DFT results

* ZrTi₂NiPd₃As₄ (space group Pm, monoclinic): r2SCAN shortest Ni–As distance 2.33 Å, shortest Pd–As distance 2.46 Å, shortest Ti–As distance 2.49 Å, shortest Zr–As distance 2.71 Å
* FeCo₂Ni₉ (space group P4/mmm, tetragonal): r2SCAN shortest Co–Ni distance 2.46 Å, shortest Fe–Ni distance 2.46 Å, distance between nearest nickel atoms 2.46 Å
* C₁₀H₆O₄N₄ (space group Fmmm, orthorhombic): r2SCAN+rVV10 shortest H–N distance 1.05 Å, shortest C–H distance 1.08 Å, shortest C–O distance 1.25 Å, distance between nearest carbon atoms 1.39 Å
* CaLa₃Se₄ (space group Cmmm, orthorhombic): r2SCAN+rVV10 shortest Ca–Se distance 2.96 Å, shortest La–Se distance 3.02 Å
* CsRb₁₄Tl₂₇ (space group P-62m, hexagonal): r2SCAN distance between nearest thallium atoms 3.12 Å, shortest Rb–Tl distance 3.77 Å, shortest Cs–Tl distance 4.25 Å
* Tl2BaBe2F8 (space group R-3m): r2SCAN+rVV10 shortest Be–F distance 1.55 Å, shortest Ba–F distance 2.65 Å, shortest Tl–F distance 2.79 Å
* Fe₄RuIr₅ (space group P4/mmm, tetragonal): r2SCAN shortest Fe–Ir distance 2.59 Å, shortest Ru–Ir distance 2.69 Å
* Ta₂Fe₂₁B₆ (space group Fm-3m, cubic): r2SCAN shortest Fe–B distance 2.11 Å, distance between nearest iron atoms 2.36 Å, shortest Ta–Fe distance 2.50 Å
* CaCuScTe₂S (space group Cmcm, orthorhombic): r2SCAN shortest Cu–S distance 2.34 Å, shortest Cu–Te distance 2.61 Å, shortest Sc–S distance 2.70 Å, shortest Ca–S distance 2.92 Å
* Ag₇NiF₁₂ (space group R-3, rhombohedral): r2SCAN+U shortest Ni–F distance 2.01 Å, shortest Ag–F distance 2.18 Å
* BaGe₂F₆ (space group C2/c, monoclinic): r2SCAN shortest Ge–F distance 1.83 Å, shortest Ba–F distance 2.73 Å
* Co₄Ni₁₅Al (space group P4/mmm, tetragonal): r2SCAN shortest Co–Ni distance 2.46 Å, shortest Ni–Al distance 2.47 Å